GaCu2Ag (space group P-6m2, No. 187) | DFT-r2SCAN | S at 298.15 K: 155.04 J/(mol K)
Ca2IrRh3 (space group R-3m) | PBEsol+DMFT | Sommerfeld parameter γ: 17.544 mJ/(mol K²)
PdNi (space group Pmma, No. 51) | DFT-r2SCAN | energy above hull (E_hull): 44 meV/atom | cohesive energy per atom: 4.35 eV atom⁻¹ | density of states at the Fermi energy: 0.87 per eV per atom | Sommerfeld parameter γ from the bare DOS at EF: 4.10 mJ/(mol K²) | mass density: 10.53 g/cm3
TiYLaO5 (space group Pnma, No. 62) | PET-MAD, harmonic, at constant volume, on a structure that the potential relaxed and DFT didn't | harmonic vibrational heat capacity at T = 298 K using a machine-learning force field (MLFF): 159.2 J/(mol K)
GaPtLa (space group P-6m2, No. 187) | DFT-r2SCAN | energy above hull (E_hull): 26 meV/atom | cohesive energy per atom: 5.25 eV atom⁻¹ | density of states at the Fermi energy: 0.59 per eV per atom | Sommerfeld parameter γ from the bare DOS at EF: 4.17 mJ/(mol K²) | mass density: 9.78 g/cm3 | formation energy with SOC: -1.084 eV atom⁻¹
Fe3VTa2 (space group R-3m, No. 166), +1.5% biaxial strain in the (0001) plane | PBEsol+DMFT | Sommerfeld parameter γ: 28.512 mJ/(mol K²)
Co6Hf2B (space group Fm-3m, No. 225) | DFT-r2SCAN | energy above hull (E_hull): 54 meV/atom | cohesive energy per atom: 5.55 eV atom⁻¹ | density of states at the Fermi energy: 0.31 per eV per atom | Sommerfeld parameter γ from the bare DOS at EF: 6.57 mJ/(mol K²) | mass density: 11.43 g/cm3 | formation energy with SOC: -0.300 eV atom⁻¹
Sc2RhPt3Si4 (space group P-4m2) | DFT-r2SCAN | energy above hull (E_hull): 34 meV/atom | cohesive energy per atom: 5.98 eV atom⁻¹ | density of states at the Fermi energy: 0.39 per eV per atom | Sommerfeld parameter γ from the bare DOS at EF: 9.3 mJ/(mol K²) | mass density: 9.25 g/cm3 | formation energy with SOC: -1.058 eV atom⁻¹
In3Mg (space group Pm-3m, No. 221) | DFT-r2SCAN | lowest Γ-point phonon frequency excluding acoustic modes (imaginary reported as negative): 61.05 1/cm | average linear CTE at room temperature: 27.46 ppm/K | average Grüneisen parameter at room temperature: 2.210 | constant-pressure heat capacity at room temperature: 104.36 J/(mol K) | S at 298.15 K: 197.28 J/(mol K)
AmCe5N6 (space group C2/m, No. 12) | DFT-r2SCAN | energy above hull (E_hull): 2 meV/atom | cohesive energy per atom: 5.87 eV atom⁻¹ | density of states at the Fermi energy: 0.87 per eV per atom | Sommerfeld parameter γ from the bare DOS at EF: 24.6 mJ/(mol K²) | mass density: 8.75 g/cm3 | formation energy with SOC: -1.650 eV atom⁻¹
molybdenum triboride (MoB3) (space group R-3m, No. 166), +0.8% biaxial strain in the (0001) plane | PBEsol+DMFT | Sommerfeld parameter γ: 1.168 mJ/(mol K²)
RuMg16La2 (space group R3m, No. 160) | DFT-r2SCAN | energy above hull (E_hull): 64 meV/atom | cohesive energy per atom: 2.23 eV atom⁻¹ | density of states at the Fermi energy: 0.45 per eV per atom | Sommerfeld parameter γ from the bare DOS at EF: 20.1 mJ/(mol K²) | mass density: 2.79 g/cm3
AlZnCu2 (space group P4/mmm, No. 123) | DFT-r2SCAN | energy above hull (E_hull): 10 meV/atom | cohesive energy per atom: 3.39 eV atom⁻¹ | density of states at the Fermi energy: 0.18 per eV per atom | Sommerfeld parameter γ from the bare DOS at EF: 1.68 mJ/(mol K²) | mass density: 7.21 g/cm3
NbMnCo2 (space group Fm-3m) | DFT-r2SCAN | energy above hull (E_hull): 0.0 meV/atom | cohesive energy per atom: 5.01 eV atom⁻¹ | density of states at the Fermi energy: 0.48 per eV per atom | Sommerfeld parameter γ from the bare DOS at EF: 4.56 mJ/(mol K²) | mass density: 8.32 g/cm3
GeIrS (space group P21/c, No. 14) | DFT-r2SCAN | S_vib at 50 K: 4.8 J/(mol K) | S_vib at 100 K: 20.4 J/(mol K) | S_vib at 200 K: 53.7 J/(mol K) | S_vib at 298 K: 78.9 J/(mol K) | S_vib at 600 K: 128.1 J/(mol K) | S_vib at 1000 K: 165.6 J/(mol K)
Al2Pd (space group Fm-3m, No. 225) | DFT-PBEsol | lowest Γ-point phonon frequency excluding acoustic modes (imaginary reported as negative): 242.6 1/cm | average linear CTE at room temperature: 9.618 ppm/K | average Grüneisen parameter at room temperature: 1.538 | constant-pressure heat capacity at room temperature: 69.96 J/(mol K) | S at 298.15 K: 85.98 J/(mol K)
Ni3PtS6 (space group R-3, No. 148), R-3 order with 50% unlike pairs | PBEsol+DMFT | Sommerfeld parameter γ: 17.30 mJ/(mol K²)
a-Ge0.23As0.28Se0.32S0.17 | r2SCAN+rVV10 (remark: a learned potential made the glass) | lattice vibrational entropy at room temperature: 4.46 k_B per atom | ZPVE: 31.7 meV/atom
Cu2MgO4 (space group P3m1) | DFT-r2SCAN | energy above hull (E_hull): 60 meV/atom | cohesive energy per atom: 4.22 eV atom⁻¹ | density of states at the Fermi energy: 0.17 per eV per atom | Sommerfeld parameter γ from the bare DOS at EF: 2.73 mJ/(mol K²) | mass density: 5.05 g/cm3
RhAuF6 (space group R-3, No. 148) | DFT-r2SCAN | isochoric heat capacity CV at T = 50 K: 36.8 J/(mol K) | isochoric heat capacity CV at T = 100 K: 84.0 J/(mol K) | isochoric heat capacity CV at T = 200 K: 142.4 J/(mol K) | isochoric heat capacity CV at T = 298 K: 168.0 J/(mol K) | isochoric heat capacity CV at T = 600 K: 190.4 J/(mol K) | isochoric heat capacity CV at T = 1000 K: 196.0 J/(mol K)
Mn2Pr2O3Se2 (space group I4/mmm, No. 139) | DFT-r2SCAN | isochoric heat capacity CV at T = 50 K: 63.0 J/(mol K) | isochoric heat capacity CV at T = 100 K: 123.3 J/(mol K) | isochoric heat capacity CV at T = 200 K: 177.3 J/(mol K) | isochoric heat capacity CV at T = 298 K: 198.9 J/(mol K) | isochoric heat capacity CV at T = 600 K: 217.8 J/(mol K) | isochoric heat capacity CV at T = 1000 K: 221.4 J/(mol K)
Hf4BN3 (space group Pm-3m, No. 221) | a learned potential, harmonic, on a structure that the potential relaxed and DFT didn't | upper-to-lower edge frequency ratio of the lowest phonon band gap (machine-learning potential, 1 if no gap): 1.97 | vibrational zero-point energy calculated with a machine learning force field: 63.5 meV/atom | vibrational entropy at 298 K from a machine-learning potential: 169.6 J/(mol K)
In3Co2Hf3 (space group P-62m, No. 189) | DFT-r2SCAN | energy above hull (E_hull): 10 meV/atom | cohesive energy per atom: 4.81 eV atom⁻¹ | density of states at the Fermi energy: 0.47 per eV per atom | Sommerfeld parameter γ from the bare DOS at EF: 8.80 mJ/(mol K²) | mass density: 11.16 g/cm3 | formation energy with SOC: -0.343 eV atom⁻¹
Mn8Nb3Ta (space group P1, No. 1) | DFT-r2SCAN | cohesive energy per atom: 4.46 eV atom⁻¹ | density of states at the Fermi energy: 0.79 per eV per atom | Sommerfeld parameter γ from the bare DOS at EF: 22.3 mJ/(mol K²) | mass density: 8.56 g/cm3 | formation energy with SOC: -0.039 eV atom⁻¹